Computed values

Task: estimate the PET-OMat-S (machine-learned potential) result for orthorhombic Ir1 Nb2 O8 W1 (Imm2).
Answer: conventional cell volume (Z = 2) 288.9 Å³

Q: What does r2SCAN give for UMn6Ge6 (Immm)?
A: The unit cell volume (Z = 2) is 384.3 Å³.

Task: estimate the r2SCAN result for hexagonal Ca2 Ge3 Zn1 (P63/mmc).
Answer: volume of the conventional unit cell 267.0 Å³, number of atoms in the cell 12 and volume per atom 22.25 Å³

Q: What does PET-MAD-S 1.6 (machine-learned potential) give for hexagonal As2 Bi1 Mg3 P1 (P-6m2)?
A: The unit-cell volume (Z = 1) is 206.4 Å³.